Computed values

Calculations on LaCu2Ag in R-3m with r2SCAN yield an electrons per atom (filled shells, Ag 4d) of 9.8 and a band centre from the Fermi level (filled shells, Ag 4d) of -5.23 eV.
With r2SCAN, we obtain for Y4PtAsSe2 in P2/m, monoclinic an electrons per atom (filled shells, As 4p) of 4.0, a band centre from the Fermi level (filled shells, As 4p) of -2.99 eV, an electrons per atom (filled shells, Se 4p) of 4.7 and a band centre from the Fermi level (filled shells, Se 4p) of -4.49 eV.
Calculations on CaV3O(PO4)3 in P21, monoclinic with r²SCAN+U yield an electrons per atom (filled shells, V 3d) of 3.1, a band centre from the valence band top (filled shells, V 3d) of -2.73 eV, an electrons per atom (filled shells, P 3p) of 1.0, a band centre from the valence band top (filled shells, P 3p) of -7.37 eV, an electrons per atom (filled shells, O 2p) of 5.1 and a band centre from the valence band top (filled shells, O 2p) of -5.07 eV.
Calculations on Mg3PdPt2Ga3 in P-62m, hexagonal with r2SCAN yield an electrons per atom (filled shells, Pd 4d) of 9.3, a band centre from the Fermi level (filled shells, Pd 4d) of -3.74 eV, an electrons per atom (filled shells, Pt 5d) of 9.3, a band centre from the Fermi level (filled shells, Pt 5d) of -3.47 eV, an electrons per atom (filled shells, Ga 4s) of 1.4 and a band centre from the Fermi level (filled shells, Ga 4s) of -6.52 eV.
With r²SCAN+rVV10, we obtain for K3NaTl2Cl6 in C2/m an electrons per atom (filled shells, K 3p) of 6.0, a band centre from the valence band top (filled shells, K 3p) of -11.89 eV, an electrons per atom (filled shells, Tl 6s) of 1.9, a band centre from the valence band top (filled shells, Tl 6s) of -2.89 eV, an electrons per atom (filled shells, Tl 6p) of 0.8 and an electrons per atom (filled shells, Cl 3p) of 5.7.
With r²SCAN+rVV10, we obtain for Cs2MgCrS4 in Fddd an electrons per atom (filled shells, Cs 5p) of 6.0, a band centre from the valence band top (filled shells, Cs 5p) of -8.25 eV, an electrons per atom (filled shells, Cr 3d) of 4.8, a band centre from the valence band top (filled shells, Cr 3d) of -2.56 eV, an electrons per atom (filled shells, S 3p) of 5.0 and a band centre from the valence band top (filled shells, S 3p) of -2.28 eV.
Calculations on La4CoPd3 in Pmm2, orthorhombic with r2SCAN yield an electrons per atom (filled shells, Pd 4d) of 9.2 and a band centre from the Fermi level (filled shells, Pd 4d) of -3.39 eV.
Calculations on TiVSb in Pmmn, orthorhombic with r2SCAN yield an electrons per atom (filled shells, Ti 3d) of 3.1, a band centre from the Fermi level (filled shells, Ti 3d) of -1.69 eV, an electrons per atom (filled shells, V 3d) of 4.0, a band centre from the Fermi level (filled shells, V 3d) of -1.68 eV, an electrons per atom (filled shells, Sb 5s) of 1.5 and a band centre from the Fermi level (filled shells, Sb 5s) of -10.65 eV.
Calculations on La4YSn3 in I4/mcm, tetragonal with r2SCAN yield an electrons per atom (filled shells, La 5d) of 2.1, a band centre from the Fermi level (filled shells, La 5d) of -1.60 eV, an electrons per atom (filled shells, La 4f) of 0.1, a band centre from the Fermi level (filled shells, La 4f) of -1.26 eV, an electrons per atom (filled shells, Y 4d) of 2.0 and a band centre from the Fermi level (filled shells, Y 4d) of -1.43 eV.
With r²SCAN+rVV10, we obtain for La8As3Se4 in C2/m an electrons per atom (filled shells, La 5d) of 2.0, an electrons per atom (filled shells, La 4f) of 0.2, a band centre from the Fermi level (filled shells, La 4f) of -2.24 eV, an electrons per atom (filled shells, As 4s) of 1.5, a band centre from the Fermi level (filled shells, As 4s) of -10.51 eV and an electrons per atom (filled shells, As 4p) of 3.7.
With r2SCAN, we obtain for RhAl4Ge in I41/amd, tetragonal an electrons per atom (filled shells, Rh 4d) of 8.6, a band centre from the Fermi level (filled shells, Rh 4d) of -3.38 eV, an electrons per atom (filled shells, Al 3p) of 1.9, a band centre from the Fermi level (filled shells, Al 3p) of -3.93 eV, an electrons per atom (filled shells, Ge 4s) of 1.3 and a band centre from the Fermi level (filled shells, Ge 4s) of -9.09 eV.
Calculations on Pd7AuTe2 in I4/mmm, tetragonal with r2SCAN yield an electrons per atom (filled shells, Pd 4d) of 9.3, a band centre from the Fermi level (filled shells, Pd 4d) of -2.77 eV, an electrons per atom (filled shells, Au 5d) of 9.7, a band centre from the Fermi level (filled shells, Au 5d) of -3.82 eV, an electrons per atom (filled shells, Te 5s) of 1.7 and a band centre from the Fermi level (filled shells, Te 5s) of -12.76 eV.
Calculations on CdThV2O8 in I-4m2, tetragonal with r2SCAN yield an electrons per atom (filled shells, V 3d) of 2.9, a band centre from the valence band top (filled shells, V 3d) of -2.83 eV, an electrons per atom (filled shells, O 2p) of 4.8 and a band centre from the valence band top (filled shells, O 2p) of -1.81 eV.
With r2SCAN, we obtain for Pd2RhSb in P4/mmm, tetragonal an electrons per atom (filled shells, Pd 4d) of 9.3, a band centre from the Fermi level (filled shells, Pd 4d) of -3.15 eV, an electrons per atom (filled shells, Rh 4d) of 8.5, a band centre from the Fermi level (filled shells, Rh 4d) of -2.35 eV, an electrons per atom (filled shells, Sb 5s) of 1.6 and a band centre from the Fermi level (filled shells, Sb 5s) of -10.27 eV.
With r²SCAN+U, we obtain for Sr2ZnNi2(PO4)4 in P1, triclinic an electrons per atom (filled shells, O 2p) of 5.0 and a band centre from the valence band top (filled shells, O 2p) of -3.03 eV.
Calculations on Pt6TlSn in P4/mmm, tetragonal with r2SCAN yield an electrons per atom (filled shells, Sn 5s) of 1.4, a band centre from the Fermi level (filled shells, Sn 5s) of -7.92 eV, an electrons per atom (filled shells, Sn 5p) of 2.4 and a band centre from the Fermi level (filled shells, Sn 5p) of -5.22 eV.
Calculations on Pd9In2Te in P4/mmm, tetragonal with r2SCAN yield an electrons per atom (filled shells, Te 5s) of 1.8, a band centre from the Fermi level (filled shells, Te 5s) of -12.43 eV, an electrons per atom (filled shells, Te 5p) of 3.7 and a band centre from the Fermi level (filled shells, Te 5p) of -5.49 eV.
With r2SCAN, we obtain for Mg3Ru3Ge2Si in P-62m, hexagonal an electrons per atom (filled shells, Si 3p) of 2.9 and a band centre from the Fermi level (filled shells, Si 3p) of -4.35 eV.
Calculations on Cs3Ag2CdBr9 in P-3m1, trigonal with r²SCAN+rVV10 yield an electrons per atom (filled shells, Cs 5p) of 6.0, a band centre from the Fermi level (filled shells, Cs 5p) of -6.99 eV, an electrons per atom (filled shells, Ag 4d) of 9.6, a band centre from the Fermi level (filled shells, Ag 4d) of -3.65 eV, an electrons per atom (filled shells, Cd 4d) of 10 and a band centre from the Fermi level (filled shells, Cd 4d) of -7.93 eV.
With r2SCAN, we obtain for Ba5Ho8Zn4O21 in I4/m, tetragonal an electrons per atom (filled shells, Ba 5p) of 5.9, a band centre from the valence band top (filled shells, Ba 5p) of -11.10 eV, an electrons per atom (filled shells, Ho 5d) of 1.3, a band centre from the valence band top (filled shells, Ho 5d) of -2.75 eV, an electrons per atom (filled shells, Zn 3d) of 9.9 and a band centre from the valence band top (filled shells, Zn 3d) of -4.92 eV.
With r²SCAN+rVV10, we obtain for LaBr3 in Cmcm an electrons per atom (filled shells, La 5d) of 1.6, an electrons per atom (filled shells, La 4f) of 0.2, a band centre from the valence band top (filled shells, La 4f) of -1.37 eV, an electrons per atom (filled shells, Br 4p) of 5.4 and a band centre from the valence band top (filled shells, Br 4p) of -1.75 eV.
With r2SCAN, we obtain for Sc6Fe2In in Immm, orthorhombic an electrons per atom (filled shells, Sc 3d) of 1.8, a band centre from the Fermi level (filled shells, Sc 3d) of -1.28 eV, an electrons per atom (filled shells, Fe 3d) of 6.9, a band centre from the Fermi level (filled shells, Fe 3d) of -2.25 eV, an electrons per atom (filled shells, In 5s) of 1.3 and a band centre from the Fermi level (filled shells, In 5s) of -5.83 eV.
With r²SCAN+rVV10, we obtain for Ca3CdBr6Cl2 in C2/m, monoclinic an electrons per atom (filled shells, Cd 4d) of 10, a band centre from the valence band top (filled shells, Cd 4d) of -6.93 eV, an electrons per atom (filled shells, Br 4p) of 5.7, a band centre from the valence band top (filled shells, Br 4p) of -1.19 eV, an electrons per atom (filled shells, Cl 3p) of 5.8 and a band centre from the valence band top (filled shells, Cl 3p) of -1.83 eV.
Calculations on C10H10BiBr5N2 in P-1, triclinic with r²SCAN+rVV10 yield an electrons per atom (filled shells, N 2p) of 3.2, a band centre from the valence band top (filled shells, N 2p) of -7.11 eV, an electrons per atom (filled shells, H 1s) of 0.6, a band centre from the valence band top (filled shells, H 1s) of -6.63 eV, an electrons per atom (filled shells, Bi 6s) of 2.0 and a band centre from the valence band top (filled shells, Bi 6s) of -9.10 eV.
Calculations on UMn2Ge2 in I4/mmm, tetragonal with r2SCAN yield an electrons per atom (filled shells, U 6d) of 2.7, a band centre from the Fermi level (filled shells, U 6d) of -3.01 eV, an electrons per atom (filled shells, U 5f) of 3.0, a band centre from the Fermi level (filled shells, U 5f) of -0.55 eV, an electrons per atom (filled shells, Mn 3d) of 5.6 and a band centre from the Fermi level (filled shells, Mn 3d) of -3.02 eV.
With r2SCAN, we obtain for SrCu6Sb2 in P4/mmm, tetragonal an electrons per atom (filled shells, Cu 3d) of 9.8, a band centre from the Fermi level (filled shells, Cu 3d) of -3.00 eV, an electrons per atom (filled shells, Sb 5s) of 1.7, a band centre from the Fermi level (filled shells, Sb 5s) of -9.65 eV, an electrons per atom (filled shells, Sb 5p) of 4.2 and a band centre from the Fermi level (filled shells, Sb 5p) of -3.12 eV.
With r2SCAN, we obtain for YScMgAg in P4mm, tetragonal an electrons per atom (filled shells, Y 4d) of 2.3, a band centre from the Fermi level (filled shells, Y 4d) of -1.46 eV, an electrons per atom (filled shells, Sc 3d) of 1.9, a band centre from the Fermi level (filled shells, Sc 3d) of -1.27 eV, an electrons per atom (filled shells, Ag 4d) of 9.7 and a band centre from the Fermi level (filled shells, Ag 4d) of -5.28 eV.
Calculations on (BrF4)(AsF6) in P-1, triclinic with r²SCAN+rVV10 yield an electrons per atom (filled shells, F 2p) of 5.4 and a band centre from the valence band top (filled shells, F 2p) of -2.25 eV.
Calculations on Y3IrGa5 in P-62m, hexagonal with r2SCAN yield an electrons per atom (filled shells, Ga 4p) of 2.3 and a band centre from the Fermi level (filled shells, Ga 4p) of -2.68 eV.
Calculations on CoMnCr2Se6 in R3, rhombohedral with r2SCAN yield an electrons per atom (filled shells, Se 4p) of 4.6 and a band centre from the Fermi level (filled shells, Se 4p) of -3.28 eV.
Calculations on Ba2La3Sn4 in P21/c, monoclinic with r2SCAN yield an electrons per atom (filled shells, Ba 5p) of 6.0, a band centre from the Fermi level (filled shells, Ba 5p) of -14.08 eV, an electrons per atom (filled shells, La 5d) of 2.1, a band centre from the Fermi level (filled shells, La 5d) of -1.85 eV, an electrons per atom (filled shells, La 4f) of 0.1 and a band centre from the Fermi level (filled shells, La 4f) of -1.22 eV.
Calculations on CsRbMoO4 in P21/m, monoclinic with r2SCAN yield an electrons per atom (filled shells, O 2p) of 4.9 and a band centre from the valence band top (filled shells, O 2p) of -1.22 eV.